RuCrCaP$_2$ (space group I-4m2) was studied in DFT (r2SCAN), where its optical absorption per unit volume of a small spherical particle in water between 400 and 700 nm equals 15 μm²/μm³ and its optical absorption per unit volume of a small spherical particle in water between 700 and 1350 nm equals 6.0 μm²/μm³.

Within r2SCAN+U+rVV10, TiRb$_3$Br$_6$ (space group P2$_1$/c) is found to have a Curie temperature of 0.65 K, a T$_{MF}$ of 0.84 K, a Weiss constant θ of 0.84 K, an energy width of the spin-wave spectrum of 0.78 meV, a D$_{sw}$ of 4.3 meV Å² and an A$_{exch}$ of 0.00 pJ/m.

Mobile holes (h⁺) in ZrBa$_6$S$_8$ (space group Fm-3m) was studied in r2SCAN with spin–orbit coupling, where its thermoelectric power (TEP) at 300 K with doping of 1e+18 per cubic centimetre equals 694 μV K⁻¹, its thermoelectric power (TEP) at 300 K with doping of 1e+19 per cubic centimetre equals 497 μV K⁻¹, its thermoelectric power (TEP) at 300 K with doping of 1e+20 per cubic centimetre equals 304 μV K⁻¹ and its thermoelectric power (TEP) at 300 K with doping of 1e+21 per cubic centimetre equals 124 μV K⁻¹.

Pd$_{12}$NbMg$_3$ (space group P4/mmm) was studied in DFT (r2SCAN), where its width of the photon-energy range with hyperbolic dispersion equals 0.00 eV and its average interband dielectric loss factor ε″ over the 800–2500 nm band equals 46.

PtSeCl (space group P4$_2$/mmc) was studied in DFT (r2SCAN), where its electric field gradient V$_{zz}$ at Se equals 4.16 ×10²¹ V/m², its selenium electric field gradient (EFG) asymmetry parameter equals 0.91, its electric field gradient V$_{zz}$ at Cl equals -17.9 ×10²¹ V/m², its chlorine electric field gradient (EFG) asymmetry parameter equals 0.47, its magnitude of C$_Q$(Cl) equals 35.5 MHz and its highest NQR transition frequency for Cl equals 18.4 MHz.

AlPdSr$_2$ (space group R3m) was studied in r2SCAN+rVV10, where its G equals 8.0 GPa, its elastic modulus (E) equals 21.5 GPa, its Poisson ratio equals 0.35, its D$_{calc}$ equals 3.80 g/cm^3, its K equals 21.7 GPa and its universal anisotropy index (5G_V/G$_R$ + K$_V$/K$_R$ − 6) equals 1.1.

ZnCo$_2$Ge (space group Fm-3m) was studied in DFT (r2SCAN), where its cobalt 3d density of states at the Fermi energy per eV per cobalt atom equals 0.50, its zinc 3d density of states at the Fermi energy per eV per zinc atom equals 0.016, its germanium 4s density of states at the Fermi energy per eV per germanium atom equals 0.018 and its germanium 4p density of states at the Fermi energy per eV per germanium atom equals 0.17.

Ga$_2$AgRh$_3$ (space group P4/mmm) was studied in DFT (PBEsol), where its calculated electronic band gap equals 0.00 eV.

Al$_2$GaFe$_5$ (space group I4/mmm) was studied in DFT (r2SCAN), where its D$_{calc}$ equals 6.67 g/cm^3 and its cohesion energy equals 4.28 eV atom⁻¹.

Within r2SCAN shifted to the HSE06 gap, K$_2$Ga$_2$O$_9$P$_2$ (space group P-1) is found to have a long-wavelength index of refraction of 1.56, a high-frequency dielectric constant of 2.44, a RI at 589 nm of 1.57, a long-wavelength birefringence of 0.017, a 589 nm birefringence of 0.018 and a constringence of 69.

Within r2SCAN+rVV10, SnInSe (space group R-3m) is found to have a formation enthalpy of -0.36 eV atom⁻¹.

Within r2SCAN+rVV10, Ba4As2O (space group P21/m) is found to have a second-order elastic constant C$_{44}$ of 16.7 GPa, a second-order elastic constant C$_{55}$ of 21.9 GPa, a second-order elastic constant C$_{66}$ of 8.0 GPa, a second-order elastic constant C$_{15}$ of -17.6 GPa, a second-order elastic constant C$_{25}$ of 0.0 GPa and a second-order elastic constant C$_{35}$ of 2.6 GPa.